DFT results

Within r2SCAN+rVV10, C16H18FN (C2) is found to have an electric field gradient Vzz at N of -8.84 ×10²¹ V/m², an EFG asymmetry parameter η at the N site of 0.06, a magnitude of CQ(N) of 4.37 MHz, a highest N NQR frequency of 3.34 MHz, an electric field gradient Vzz at F of 27.3 ×10²¹ V/m² and an EFG asymmetry parameter η at the F site of 0.20.

NiGa2S4 (P-3m1) was studied in r2SCAN+rVV10, where its electric field gradient Vzz at Ni equals 1.68 ×10²¹ V/m², its EFG asymmetry parameter η at the Ni site equals 0.29, its magnitude of CQ(Ni) equals 6.60 MHz, its highest Ni NQR frequency equals 3.35 MHz, its electric field gradient Vzz at Ga equals -7.04 ×10²¹ V/m² and its EFG asymmetry parameter η at the Ga site equals 0.02.

Within r2SCAN+rVV10, RhTeCl (C2/m) is found to have an electric field gradient Vzz at Rh of -1.82 ×10²¹ V/m², an EFG asymmetry parameter η at the Rh site of 0.15, an electric field gradient Vzz at Te of -16.8 ×10²¹ V/m², an EFG asymmetry parameter η at the Te site of 0.65, an electric field gradient Vzz at Cl of 4.11 ×10²¹ V/m² and an EFG asymmetry parameter η at the Cl site of 0.61.

Within r2SCAN, Zr4Ag5 (I4/mmm) is found to have an electric field gradient Vzz at Zr of 1.71 ×10²¹ V/m², an EFG asymmetry parameter η at the Zr site of 0.19, a magnitude of CQ(Zr) of 7.29 MHz and a highest Zr NQR frequency of 2.17 MHz.

SrIrGa6 (P4/mmm) was studied in r2SCAN, where its electric field gradient Vzz at Sr equals 4.04 ×10²¹ V/m², its EFG asymmetry parameter η at the Sr site equals 0.00, its magnitude of CQ(Sr) equals 29.8 MHz and its highest Sr NQR frequency equals 4.96 MHz.

CaBiIrO6 (P-31c) was studied in r2SCAN, where its electric field gradient Vzz at O equals 8.79 ×10²¹ V/m², its EFG asymmetry parameter η at the O site equals 0.42, its magnitude of CQ(O) equals 5.44 MHz and its highest O NQR frequency equals 1.58 MHz.

Au2PtAl (P4mm) was studied in r2SCAN, where its electric field gradient Vzz at Al equals -0.06 ×10²¹ V/m², its EFG asymmetry parameter η at the Al site equals 0.00 and its highest Al NQR frequency equals 0.060 MHz.

Within r2SCAN, LiSi2O2(AsO4) (C2/c) is found to have an electric field gradient Vzz at Li of -0.043 ×10²¹ V/m², an EFG asymmetry parameter η at the Li site of 0.02, a magnitude of CQ(Li) of 0.042 MHz, a highest Li NQR frequency of 0.021 MHz, an electric field gradient Vzz at Si of -2.51 ×10²¹ V/m² and an EFG asymmetry parameter η at the Si site of 0.38.

Mg2Zn2In3 (Cmmm) was studied in r2SCAN, where its electric field gradient Vzz at Mg equals -0.14 ×10²¹ V/m², its EFG asymmetry parameter η at the Mg site equals 0.04, its magnitude of CQ(Mg) equals 0.663 MHz, its highest Mg NQR frequency equals 0.199 MHz, its electric field gradient Vzz at Zn equals 5.34 ×10²¹ V/m² and its EFG asymmetry parameter η at the Zn site equals 0.59.

Within r2SCAN, ScNi4Au (F-43m) is found to have an electric field gradient Vzz at Sc of 0.00 ×10²¹ V/m², an electric field gradient Vzz at Ni of 0.36 ×10²¹ V/m², an EFG asymmetry parameter η at the Ni site of 0.00, a magnitude of CQ(Ni) of 1.42 MHz, a highest Ni NQR frequency of 0.710 MHz and an electric field gradient Vzz at Au of 0.00 ×10²¹ V/m².

CaLaCoNbO6 (Pc) was studied in r2SCAN+U, where its electric field gradient Vzz at Nb equals -1.31 ×10²¹ V/m², its EFG asymmetry parameter η at the Nb site equals 0.81, its magnitude of CQ(Nb) equals 10.1 MHz and its highest Nb NQR frequency equals 1.59 MHz.

Within r2SCAN, MgZr5Ru6 (Immm) is found to have an electric field gradient Vzz at Mg of 0.03 ×10²¹ V/m².

Pd4Te (P-421c) was studied in r2SCAN, where its electric field gradient Vzz at Pd equals 5.31 ×10²¹ V/m², its EFG asymmetry parameter η at the Pd site equals 0.40, its magnitude of CQ(Pd) equals 84.8 MHz, its highest Pd NQR frequency equals 24.7 MHz, its electric field gradient Vzz at Te equals 1.16 ×10²¹ V/m² and its EFG asymmetry parameter η at the Te site equals 0.00.

La4Ni2Rh (Fdd2) was studied in r2SCAN, where its electric field gradient Vzz at Ni equals -7.74 ×10²¹ V/m², its EFG asymmetry parameter η at the Ni site equals 0.10, its magnitude of CQ(Ni) equals 30.3 MHz, its highest Ni NQR frequency equals 15.2 MHz, its electric field gradient Vzz at Rh equals -14.3 ×10²¹ V/m² and its EFG asymmetry parameter η at the Rh site equals 0.14.

Li2CaThCl8 (P-1) was studied in r2SCAN+rVV10, where its electric field gradient Vzz at Li equals 0.085 ×10²¹ V/m², its EFG asymmetry parameter η at the Li site equals 0.24, its magnitude of CQ(Li) equals 0.082 MHz, its highest Li NQR frequency equals 0.041 MHz, its electric field gradient Vzz at Ca equals -2.73 ×10²¹ V/m² and its EFG asymmetry parameter η at the Ca site equals 0.72.

Within r2SCAN+rVV10, C11H19NO (P2_1) is found to have an electric field gradient Vzz at O of 15.7 ×10²¹ V/m², an EFG asymmetry parameter η at the O site of 0.96, a magnitude of CQ(O) of 9.72 MHz, a highest O NQR frequency of 2.59 MHz, an electric field gradient Vzz at N of -8.08 ×10²¹ V/m² and an EFG asymmetry parameter η at the N site of 0.22.

Sc8Fe2In (Imm2) was studied in r2SCAN, where its electric field gradient Vzz at Fe equals 1.92 ×10²¹ V/m², its EFG asymmetry parameter η at the Fe site equals 0.51, its electric field gradient Vzz at In equals -5.13 ×10²¹ V/m², its EFG asymmetry parameter η at the In site equals 0.33, its magnitude of CQ(In) equals 95.8 MHz and its highest In NQR frequency equals 15.8 MHz.

C5H4N2O7U (P21/c) was studied in r2SCAN+rVV10, where its electric field gradient Vzz at U equals 89.9 ×10²¹ V/m² and its EFG asymmetry parameter η at the U site equals 0.34.

Within r2SCAN, Sr2Cu7Al12 (P-3) is found to have an electric field gradient Vzz at Sr of -3.16 ×10²¹ V/m², an EFG asymmetry parameter η at the Sr site of 0.00, a magnitude of CQ(Sr) of 23.3 MHz and a highest Sr NQR frequency of 3.89 MHz.

Within r2SCAN, Sc4NSe2S (P2/m) is found to have an electric field gradient Vzz at N of -0.86 ×10²¹ V/m², an EFG asymmetry parameter η at the N site of 0.65, a magnitude of CQ(N) of 0.426 MHz, a highest N NQR frequency of 0.388 MHz, an electric field gradient Vzz at S of 1.72 ×10²¹ V/m² and an EFG asymmetry parameter η at the S site of 0.97.

BaY2Se4 (Pnma) was studied in r2SCAN+rVV10, where its electric field gradient Vzz at Ba equals 2.54 ×10²¹ V/m², its EFG asymmetry parameter η at the Ba site equals 0.58, its magnitude of CQ(Ba) equals 14.5 MHz and its highest Ba NQR frequency equals 7.64 MHz.

Within r2SCAN, RbTlCeF6 (P4_2nm) is found to have an electric field gradient Vzz at Ce of -9.85 ×10²¹ V/m² and an EFG asymmetry parameter η at the Ce site of 0.89.

BaAg2SnSe2S2 (C2) was studied in r2SCAN+rVV10, where its electric field gradient Vzz at Sn equals -1.35 ×10²¹ V/m², its EFG asymmetry parameter η at the Sn site equals 0.89, its electric field gradient Vzz at Se equals 26.2 ×10²¹ V/m², its EFG asymmetry parameter η at the Se site equals 0.74, its electric field gradient Vzz at S equals 11.3 ×10²¹ V/m² and its EFG asymmetry parameter η at the S site equals 0.79.

Within r2SCAN, Pb2BiVO6 (Pnma) is found to have an electric field gradient Vzz at Bi of -33.1 ×10²¹ V/m², an EFG asymmetry parameter η at the Bi site of 0.77, a magnitude of CQ(Bi) of 338 MHz, a highest Bi NQR frequency of 53.5 MHz, an electric field gradient Vzz at V of -3.34 ×10²¹ V/m² and an EFG asymmetry parameter η at the V site of 0.45.

Within r2SCAN, FeCuGe4 (I4/mcm) is found to have an electric field gradient Vzz at Ge of 7.07 ×10²¹ V/m², an EFG asymmetry parameter η at the Ge site of 0.70, a magnitude of CQ(Ge) of 33.5 MHz and a highest Ge NQR frequency of 5.36 MHz.

Within r2SCAN+rVV10, C16H18ClNO3 (P2_1) is found to have an electric field gradient Vzz at N of 2.66 ×10²¹ V/m², an EFG asymmetry parameter η at the N site of 0.28, a magnitude of CQ(N) of 1.32 MHz, a highest N NQR frequency of 1.08 MHz, an electric field gradient Vzz at Cl of 34.8 ×10²¹ V/m² and an EFG asymmetry parameter η at the Cl site of 0.09.

Within r2SCAN+U, AgBiFe2O6(O2) (P1) is found to have an electric field gradient Vzz at Ag of 7.09 ×10²¹ V/m², an EFG asymmetry parameter η at the Ag site of 0.64, an electric field gradient Vzz at Bi of -19.6 ×10²¹ V/m², an EFG asymmetry parameter η at the Bi site of 0.92, a magnitude of CQ(Bi) of 200 MHz and a highest Bi NQR frequency of 30.9 MHz.

Within r2SCAN, Y2MgCo2 (Immm) is found to have an electric field gradient Vzz at Co of 1.57 ×10²¹ V/m², an EFG asymmetry parameter η at the Co site of 0.55, a magnitude of CQ(Co) of 15.9 MHz and a highest Co NQR frequency of 3.30 MHz.

Within r2SCAN, MgNiSn (P4/nmm) is found to have an electric field gradient Vzz at Mg of -0.32 ×10²¹ V/m², an EFG asymmetry parameter η at the Mg site of 0.00, a magnitude of CQ(Mg) of 1.56 MHz, a highest Mg NQR frequency of 0.469 MHz, an electric field gradient Vzz at Ni of 0.35 ×10²¹ V/m² and an EFG asymmetry parameter η at the Ni site of 0.00.

Within r2SCAN+rVV10, WMoTe4 (Cmm2) is found to have an electric field gradient Vzz at W of -19.6 ×10²¹ V/m², an EFG asymmetry parameter η at the W site of 0.03, an electric field gradient Vzz at Mo of -7.10 ×10²¹ V/m², an EFG asymmetry parameter η at the Mo site of 0.14, a magnitude of CQ(Mo) of 3.78 MHz and a highest Mo NQR frequency of 1.13 MHz.

Within r2SCAN, Ru2WAl (P4/mmm) is found to have an electric field gradient Vzz at Al of -0.49 ×10²¹ V/m², an EFG asymmetry parameter η at the Al site of 0.00, a magnitude of CQ(Al) of 1.72 MHz and a highest Al NQR frequency of 0.516 MHz.

CsAg2AuBr8 (P-1) was studied in r2SCAN+rVV10, where its electric field gradient Vzz at Cs equals -5.27 ×10²¹ V/m², its EFG asymmetry parameter η at the Cs site equals 0.33, its magnitude of CQ(Cs) equals 0.437 MHz, its highest Cs NQR frequency equals 0.093 MHz, its electric field gradient Vzz at Ag equals -7.25 ×10²¹ V/m² and its EFG asymmetry parameter η at the Ag site equals 0.84.